{"formula": "Ti₄RhAu", "sg": "P4/mmm", "xc": "WC", "unit cell volume [Å³]": 94.85, "number of atoms in the cell": 6, "volume per atom [Å³]": 15.81}
{"formula": "LaBi2", "sg": "Cmmm", "xc": "PBEsol", "unit cell volume [Å³]": 370.6, "number of formula units Z": 4}
{"formula": "AlBiS₂", "sg": "P2/c", "xc": "r2SCAN", "unit-cell volume [Å³]": 176.3, "number of atoms in the cell": 8}
{"formula": "CrCo2In", "sg": "I4/mmm", "xc": "PBEsol", "unit cell volume (8 atoms) [Å³]": 101.9, "volume per atom [Å³]": 12.74}
{"formula": "Fe₆Ge₂P", "sg": "P6̄2m", "xc": "r2SCAN", "volume of the unit cell (Z = 1) [Å³]": 107.7, "volume per atom [Å³]": 11.97}
{"formula": "vanthoffite Na₆Mg(SO₄)₄", "xc": "r2SCAN", "unit-cell volume [Å³]": 665.8, "number of formula units Z": 2}
{"formula": "Pd₅Pt₅Cu₂", "sg": "C2/m", "xc": "r2SCAN", "unit cell volume [Å³]": 349.2, "number of atoms in the cell": 24, "volume per atom [Å³]": 14.55}
{"formula": "CuZrF6", "sg": "C2/m", "xc": "HSE06", "remark": "doubtful", "conventional cell volume (16 atoms) [Å³]": 263.6, "volume per atom [Å³]": 16.48}
{"formula": "Cs2AuCdI", "sg": "P4/nmm", "xc": "HSE06", "conventional cell volume [Å³]": 490.2, "number of atoms in the cell": 10}
{"formula": "Zn2In2O5", "sg": "P63/mmc", "xc": "PBEsol+D3", "unit cell volume (18 atoms) [Å³]": 232.5}
{"formula": "In₂GaAlSe₆", "sg": "R3", "xc": "MACE-MPA-0 (machine-learned potential)", "conventional cell volume (hexagonal axes) [Å³]": 717.6, "number of formula units Z": 3}
{"formula": "FeCoGa2", "sg": "P4/mmm", "xc": "OFR2", "unit-cell volume [Å³]": 46.04, "number of atoms in the cell": 4}
{"formula": "La₂PdPtIn₂Ga₄", "sg": "C222", "xc": "HSE06", "cell volume (20 atoms) [Å³]": 420.3, "volume per atom [Å³]": 21.01}
{"formula": "MgPdC", "sg": "C2/m", "xc": "r2SCAN", "volume of the unit cell [Å³]": 1476, "number of formula units Z": 36}
{"formula": "GeSiO₄", "sg": "C222₁", "xc": "rigid-ion Morse (force field)", "volume of the conventional unit cell [Å³]": 886.6, "number of formula units Z": 8}
{"formula": "CsCO₃", "sg": "R3̄c", "xc": "LDA", "unit-cell volume (hexagonal axes) [Å³]": 623.3, "number of atoms in the cell": 30}
{"formula": "BaNiF₅", "sg": "P4₂/mmc", "xc": "r²SCAN+U", "cell volume V [Å³]": 247.8, "number of formula units Z": 2}
{"formula": "Hf₂Ta₂CN₃", "sg": "P4mm", "xc": "PBEsol", "unit-cell volume [Å³]": 88.56, "number of formula units Z": 1, "volume per atom [Å³]": 11.07}
{"formula": "vacancy-ordered double perovskite Rb₂TeBr₆", "sg": "Fm3̄m", "xc": "PBEsol", "unit cell volume (Z = 4) [Å³]": 1233}
{"formula": "Ca₄TeSBr₂", "sg": "P2/m", "xc": "HSE06", "volume of the unit cell (Z = 1) [Å³]": 221.7}
{"formula": "alpha-GeTe", "xc": "r2SCAN", "unit-cell volume (hexagonal axes, Z = 3) [Å³]": 167.9}
{"formula": "Hf2Pt2S2Te5Se", "sg": "Cm", "xc": "HSE06", "remark": "doubtful: it relaxed to a cell whose proportions differ from the given one's by over 8%", "cell volume [Å³]": 661.3, "number of atoms in the cell": 24}
{"formula": "CaNiBN", "sg": "P4/nmm", "xc": "PBEsol", "unit cell volume [Å³]": 91.60, "number of formula units Z": 2}
{"formula": "MgW₄Ir₅", "sg": "P4/mmm", "xc": "r2SCAN", "unit cell volume (Z = 1) [Å³]": 149.1}